1. RuTiO₄ (space group Cmmm, orthorhombic): CHGNet 0.3.0 (machine-learned potential) unit-cell volume 131.6 Å³, number of atoms in the cell 12, volume per atom 10.97 Å³
2. C₂H₄N₆O₄ (space group P1̄, triclinic): r2SCAN+rVV10 unit-cell volume 636.8 Å³, number of formula units Z 4, volume per atom 9.950 Å³